Zr2Co2In (P4/mbm) / r²SCAN / conventional cell volume (10 atoms) 174.4 Å³
rock-salt AlAs (No. 225) / GFN1-xTB (tight binding) / cell volume V 132.2 Å³ / number of formula units Z 4
CaGa₃N₃ (No. 160) / r²SCAN / unit-cell volume (hexagonal axes) 267.1 Å³ / number of atoms in the cell 21
HI₂Y (No. 156) / r2SCAN+D4 / volume of the conventional unit cell (4 atoms) 108.7 Å³
GeN₄SiSn (No. 6) / SevenNet-l3i5 (machine-learned potential) / cell volume 184.9 Å³ / number of formula units Z 2
Ni₂Si₃Ta (No. 115) / r2SCAN+rVV10 / conventional cell volume 84.43 Å³ / number of atoms in the cell 6 / volume per atom 14.07 Å³
Al₃As₂Sb (No. 157) / r²SCAN / unit cell volume (12 atoms) 299.5 Å³
Gd2AsO2 (P-1) / r²SCAN / unit cell volume (10 atoms) 197.4 Å³
Sc(AsF6)F2 (R-3m) / r2SCAN+rVV10 / volume of the unit cell (hexagonal axes, Z = 3) 354.6 Å³
Sc2GeSiO7 (Cm) / rigid-ion Morse (force field) / conventional cell volume 266.9 Å³ / number of formula units Z 2 / volume per atom 12.13 Å³
α-InCl (P213) / vdW-DF2 / unit cell volume (Z = 32) 2225 Å³
Ru3Ge (P63/mmc) / GGA-PBEsol / unit cell volume (8 atoms) 108.6 Å³